Simulation summary

NbIr3(100)/B4C(010) stack by r²SCAN+rVV10 -> d_min (film–substrate) 2.08 Å
P4/mmm FeNi(101) on R-3m GeSb2Te4(0001) by r²SCAN+rVV10 -> d_min (film–substrate) 2.58 Å